formula  case  theory  remark  formation energy with Fermi level in mid gap [eV]
2H-YCuO2  magnesium substituting for yttrium, at the chemical potential limit most favorable to the defect  r2SCAN with HSE06 band edges  further charges may be stable  0.23